- B2 YSb: hybrid DFT (HSE06) calculated band gap 0.0 eV
- Na2PtCl6 in P2_1/c: DFT (r2SCAN) calculated band gap 2.2 eV
- Pb5HfSi4O15 in P1: DFT (r2SCAN) calculated band gap 2.3 eV
- LiBaB9O15 in R-3c, r²SCAN-relaxed geometry: CAM-B3LYP calculated band gap 10.4 eV
- RbNa(BH4)2 in P3m1: hybrid DFT (HSE06) calculated band gap 7.5 eV
- Zn3HgSn8 in Pm-3m: hybrid DFT (HSE06) calculated band gap 0.0 eV
- (100)-oriented MgAgCu surface in P4/nmm, slab thickness = 7.6 Å: DFT (PBEsol) calculated band gap 0.0 eV
- In5As3S3 in Pmm2: hybrid DFT (HSE06) calculated band gap 1.0 eV